Computed values

crystal  theory  remark  work of separation without relaxation [J/m2]  contact work function [eV]  vacuum-level shift ΔE_vac upon sheet adsorption [eV]
Zr (0001)–ML GeS interface  r2SCAN+rVV10  the sheet didn't stay whole  5.17  4.34  0.333